Computed values

| formula | space group | functional | result | observed |
|---|---|---|---|---|
| SrEu(OH)2I2 | Cm | r2SCAN | ΔE_hull 1 meV atom⁻¹; cohesion energy 4.12 eV atom⁻¹; calculated density 4.65 g/cm³; formation energy E_f calculated with spin–orbit coupling (SOC) -2.002 eV atom⁻¹ | - |
| C10H14Cl4CoN4 | No. 15 | r²SCAN+rVV10 | ΔE_hull 164 meV atom⁻¹; cohesion energy 4.53 eV atom⁻¹; calculated density 1.74 g/cm³ | - |
| Ca3Si3O8(OH)2 | P-1 | r2SCAN | ΔE_hull 0.0 meV atom⁻¹; cohesion energy 5.87 eV atom⁻¹; calculated density 2.90 g/cm³ | density = 2.89 g/cm³ (rosenhahnite, directly measured) |
| Mg2Al3TiS8 | No. 166 | r2SCAN | ΔE_hull 48 meV atom⁻¹; cohesion energy 4.45 eV atom⁻¹; calculated density 2.68 g/cm³ | - |
| FrMoF4 | No. 127 | r²SCAN+U | ΔE_hull 0.0 meV atom⁻¹; calculated density 5.82 g/cm³; formation energy E_f calculated with spin–orbit coupling (SOC) -2.902 eV atom⁻¹ | - |
| CsKCaH4 | No. 107 | r2SCAN | ΔE_hull 26 meV atom⁻¹; cohesion energy 2.28 eV atom⁻¹; calculated density 2.37 g/cm³ | - |
| Cs2VTe2S | No. 12 | r²SCAN+rVV10 | ΔE_hull 68 meV atom⁻¹; cohesion energy 3.54 eV atom⁻¹; calculated density 4.16 g/cm³; formation energy E_f calculated with spin–orbit coupling (SOC) -1.111 eV atom⁻¹ | - |
| SrSn2GeBr8 | No. 10 | r²SCAN+rVV10 | ΔE_hull 57 meV atom⁻¹; cohesion energy 3.17 eV atom⁻¹; calculated density 4.26 g/cm³; formation energy E_f calculated with spin–orbit coupling (SOC) -1.098 eV atom⁻¹ | - |
| LiAlPo2 | No. 122 | r²SCAN+rVV10 | ΔE_hull 0.0 meV atom⁻¹; cohesion energy 3.12 eV atom⁻¹; calculated density 5.76 g/cm³; formation energy E_f calculated with spin–orbit coupling (SOC) -0.452 eV atom⁻¹ | - |
| FrYZnSe3 | No. 63 | r²SCAN+rVV10 | ΔE_hull 0.0 meV atom⁻¹; calculated density 5.60 g/cm³; formation energy E_f calculated with spin–orbit coupling (SOC) -1.643 eV atom⁻¹ | - |
| C13H22O | P21 | r²SCAN+rVV10 | ΔE_hull 78 meV atom⁻¹; cohesion energy 4.48 eV atom⁻¹; calculated density 1.17 g/cm³ | - |
| tetragonal beta-Bi2O3 | - | r2SCAN | ΔE_hull 8 meV atom⁻¹; cohesion energy 3.89 eV atom⁻¹; calculated density 8.91 g/cm³; formation energy E_f calculated with spin–orbit coupling (SOC) -1.104 eV atom⁻¹ | density = 9.14 g/cm³ (β, tetragonal); Bi2O3 (monoclinic, P21/c): cohesive energy = 3.573 eV per atom (0 K), formation enthalpy = -574 kJ/mol (298 K) |